Computed values

compound	symmetry	theory	result
Cs2LiBiO3	P213	DFT-HSE06	unit cell volume (Z = 4) 716.0 Å³; volume per atom 25.57 Å³
triclinic Al2Ga4AsP5	P1	MACE-MPA-0 (machine-learned potential)	unit cell volume (12 atoms) 256.2 Å³; volume per atom 21.35 Å³
orthorhombic VAlBeO4	Pnma	r2SCAN+U	unit cell volume 247.5 Å³; number of formula units Z 4
orthorhombic MoGeSi	Fdd2	PET-OMat-S (machine-learned potential)	unit cell volume (24 atoms) 348.6 Å³; volume per atom 14.53 Å³
triclinic In16PbSe7S16	P1	HSEsol	unit cell volume (Z = 1) 1202 Å³
rhombohedral BaCeO3	R-3c	DFT-PBE	unit cell volume (hexagonal axes) 523.5 Å³; number of atoms in the cell 30
monoclinic CuAsSe4	C2/m	rev-vdW-DF2	unit cell volume 241.5 Å³; number of atoms in the cell 12; volume per atom 20.13 Å³
tetragonal Al2ZnMo	I-4m2	LAK	unit cell volume (8 atoms) 119.0 Å³; volume per atom 14.87 Å³
orthorhombic AlSc3Si2	Immm	r2SCAN+D3(BJ)-ATM	unit cell volume 222.3 Å³; number of atoms in the cell 12
monoclinic CSiO4	P2_1	DFT-PBEsol	unit cell volume (12 atoms) 118.7 Å³
tetragonal CuHg2SbS4	I-42m	DFT-r2SCAN	unit cell volume (16 atoms) 394.9 Å³
rhombohedral Na7Pt4Sb	R3	PET-MAD-S 1.6 (machine-learned potential)	unit cell volume (hexagonal axes, Z = 3) 917.5 Å³; volume per atom 25.49 Å³